{"formula": "Ca2V3O8 (calcium vanadium oxide)", "sg": "C2/m", "xc": "r2SCAN+U", "Ca phonon band center [cm-1]": 226, "V phonon band center [cm-1]": 304, "O phonon band center [cm-1]": 440}
{"formula": "CaAg6O8", "sg": "Fm-3m", "xc": "DFT (r2SCAN)", "bulk modulus B0 [GPa]": 110}
{"formula": "RbTlMgF6 (rubidium thallium magnesium fluoride)", "sg": "Imma", "xc": "DFT (r2SCAN)", "heat of formation [eV atom⁻¹]": -2.85}
{"formula": "SrYCuS3 (strontium yttrium copper sulfide)", "sg": "Pnma", "xc": "DFT (r2SCAN)", "average on-site harmonic force constant for strontium [N/m]": 67, "average on-site harmonic force constant for yttrium [N/m]": 139, "average on-site harmonic force constant for copper [N/m]": 65, "average on-site harmonic force constant for sulfur [N/m]": 111}
{"formula": "Mg-In compound Mg7In", "sg": "P-6m2", "xc": "DFT (r2SCAN)", "modulus of rigidity [GPa]": 21.2, "elastic modulus [GPa]": 54.3, "transverse contraction ratio": 0.28, "density [g/cm^3]": 2.64, "hydrostatic bulk modulus [GPa]": 42.0, "A^U": 0.13}
{"formula": "Ta2Co3Al", "sg": "R-3m", "xc": "DFT (r2SCAN)", "largest atom-resolved magnetic moment [μB]": 1.26, "spontaneous magnetization [T]": 0.24, "modulus of the electron spin polarization P(EF) [%]": 0.00, "energy of the lowest non-ferromagnetic order relative to the ferromagnetic state [meV per magnetic atom]": -10}
{"formula": "TaAlB (tantalum aluminum boride)", "sg": "Cmcm", "case": "at the lattice parameters of MoAlB", "xc": "r2SCAN+SOC", "density of states N(E) averaged over approximately EF ± 0.2 eV [states/eV per atom]": 0.313}
{"formula": "CuPd(110)/HfO2(001) (tetragonal zirconia structure) interface", "xc": "r2SCAN+rVV10 with HSE06 band edges", "n-type barrier height [eV]": 2.07}
{"formula": "V6GaP (vanadium gallium phosphide)", "sg": "Pm-3", "xc": "DFT (r2SCAN)", "unscreened free-carrier plasma energy ħω_p [eV]": 3.55, "lowest plasmon energy ħω_pl [eV]": 20.19, "solar absorptivity of the opaque material [%]": 38, "luminous transmittance of a 10 nm thick film [%]": 15, "average interband ε₂ between 800 and 2500 nm": 49}
{"formula": "MnC2N2S2", "sg": "P-1", "case": "neutral V(S) center, 28 atoms/cell", "xc": "PBEsol+DMFT", "largest lasting magnetic moment of any d shell in the paramagnetic regime [μB]": 4.766, "largest instantaneous d-shell magnetic moment [μB]": 4.791}
{"formula": "ordered Cs1.5Na0.5ZnF4", "sg": "P-3m1", "xc": "DFT (r2SCAN)", "Zn quadrupolar coupling constant CQ (absolute value) [MHz]": 10.4, "maximum zinc nuclear quadrupole resonance (NQR) frequency [MHz]": 3.13}
{"formula": "SiPN3", "sg": "Cc", "xc": "DFT (r2SCAN)", "bulk modulus B0 [GPa]": 147}